compound  space group  system  theory  remark  result
Y2PaRu2  C2/c  -  isotropic Eliashberg theory in PBEsol  -  superconducting temperature by isotropic Eliashberg theory 12.8 K
K2H7P3O9  #2  -  DFT (r2SCAN)  -  hole mass (at 15° from c) 6.8 m_e; hole mass (at 15° from the normal to the bc plane) 20 m_e
Ca3Ir6P5  #59  -  DFT (r2SCAN)  -  volume 16 Å³ per atom
Y2CoAl4Si2  #139  -  DFT (r2SCAN)  -  formation energy -0.6 eV per atom
low-temperature La2WO6  -  electron transport  r²SCAN+SOC  The electrons are so heavy that they may hop rather than move in bands, which the calculation assumes  highest power factor over relaxation time (300 K) 2.4 ×10¹⁰ W/(m K² s); highest power factor over relaxation time (600 K) 2.0 ×10¹⁰ W/(m K² s); highest power factor over relaxation time (900 K) 1.8 ×10¹⁰ W/(m K² s)
SrAu2Si2  #129  -  DFT (r2SCAN)  -  unscreened plasma energy of free electrons 5.35 eV; least unscreened plasma energy over polarisations 4.37 eV; lowest plasmon 13.29 eV; plasmonic quality −ε1/ε2 at 633 nm 0.36; sunlight absorbed by an opaque piece 38 %; daylight through a 10 nm film 35 %
Au7GaAl2  #15  -  DFT (r2SCAN)  -  field gradient Vzz (Ga) 3.09 ×10²¹ V/m²; field gradient's asymmetry (Ga) 0.20; quadrupole coupling size (Ga) 12.8 MHz; highest NQR line (Ga) 6.44 MHz; field gradient Vzz (Al) 1.19 ×10²¹ V/m²; field gradient's asymmetry (Al) 0.69
Au2SiBi  R-3m  -  DFT (r2SCAN)  -  states at Fermi level with spin-orbit coupling 0.41 per eV per atom
Co2Ag3Al3  #123  P = 5 GPa  DFT (PBEsol)  -  density of states within about 0.2 eV of the Fermi level 0.464 states/eV per atom; spin polarisation near the Fermi level 5.47 %; largest spin moment on one atom 0.449 μB; magnetocrystalline anisotropy (positive for an easy axis) -0.002 meV/atom; magnetocrystalline anisotropy per volume (positive for an easy axis) -0.026 MJ/m³; orbital moment of the most magnetic element 0.022 μB
Na5Nb2F13  #12  -  r²SCAN shifted to the HSE06 gap  -  calculated onset above band gap 0.02 eV; onset of direct absorption at 10 per μm 3.83 eV; direct absorption at 589 nm 0.00 per μm; efficiency of an ideal solar cell 0.5 μm thick by direct absorption 3.1 %
InSbS3  Pnma  Sn on Sb's site  DD-RSH-CAM  further charges may be stable  transition level above valence band (+1/-1) 0.92 eV; transition level below conduction band (+1/-1) 1.32 eV
SrZn(SeO4)2  #148  electron transport  HSE06+SOC  -  highest power factor over relaxation time (300 K) 2.8 ×10¹⁰ W/(m K² s); highest power factor over relaxation time (600 K) 7.6 ×10¹⁰ W/(m K² s); highest power factor over relaxation time (900 K) 14 ×10¹⁰ W/(m K² s)
Fe3Rh4Sn  P4/mmm  -  DFT (r2SCAN)  -  electrons per atom (filled shells, Fe 3d) 6.4; band centre from the Fermi level (filled shells, Fe 3d) -3.96 eV; electrons per atom (filled shells, Rh 4d) 8.5; band centre from the Fermi level (filled shells, Rh 4d) -2.97 eV; electrons per atom (filled shells, Sn 5s) 1.3; band centre from the Fermi level (filled shells, Sn 5s) -8.88 eV
TaMo2S4  #12  in the VMo2S4 lattice  PBEsol+DMFT  -  largest lasting moment of a d shell in the paramagnet 0.116 μB; largest instantaneous moment of a d shell 1.720 μB; mass enhancement of the quasiparticles 1.075
SrAu2Si  #63  -  DFT (r2SCAN)  metallic, and in good metals electrons carry most of the heat  bulk over shear modulus 2.47; longitudinal sound speed 3.31 km/s; transverse sound speed 1.70 km/s; mean sound speed 1.90 km/s; Debye temperature 203 K; minimum lattice thermal conductivity 0.48 W/(m K)
LiPdF3  #71  -  DFT (r2SCAN)  -  net magnetic moment 0.0 μB per atom
Sc2Ni3Ge4  Cmce  -  r²SCAN+DMFT at 600 K with a fixed double counting, paramagnetic  -  paramagnet's gap by DMFT 0.0 eV; mass enhancement by DMFT 1.14; electronic heat capacity coefficient γ by DMFT, per formula unit 10.7 mJ/(mol K²); largest instantaneous local moment along one axis by DMFT 0.99 μB; paramagnet's largest lasting local moment along one axis by DMFT 0.05 μB
C26H20N4O18Tb2  #2  -  r²SCAN+rVV10  -  bulk modulus 24 GPa
As3InS6  #36  -  HSEsol  -  calculated band gap 1.7 eV
BeHgZnTe3  #44  -  DFT (r2SCAN)  -  lowest optical phonon at the zone centre (negative if imaginary) 28.27 cm⁻¹; mean lattice thermal conductivity at 300 K 2.393 W/(m K); mean lattice thermal conductivity at 300 K with a single isotope of each element 2.433 W/(m K)
BaMg4Ge3  #123  -  DFT (r2SCAN)  without LO-TO splitting  highest zone-center phonon frequency 306 cm⁻¹
body-centered tetragonal In (110)/hexagonal AlN (10-10) Schottky contact, fit 2  -  -  r²SCAN+rVV10 with HSE06 band edges  this method failed a lab check: a barrier's change between two metals on one substrate  electron barrier 2.72 eV; hole barrier 2.92 eV
Y2CoCrO6  #14  -  r²SCAN+U shifted to the HSE06 gap  -  refractive index at long wavelengths 2.20; electronic permittivity 4.85; refractive index at 589 nm 2.28; birefringence at long wavelengths 0.036; birefringence at 589 nm 0.042; Abbe number 19
Y2Pt3ZnGe4  P-4m2  -  DFT (r2SCAN)  -  plasma frequency 4.82 eV; rms Fermi velocity 7.78 ×10⁵ m/s; resistivity times mean free path 16.9 ×10⁻¹⁶ Ω m²; lowest plasma frequency 4.31 eV; highest plasma frequency 5.06 eV; resistivity times mean free path along best axis 15.5 ×10⁻¹⁶ Ω m²